AgLaOSe in P4/nmm / DFT-PBEsol / bulk modulus: 78 GPa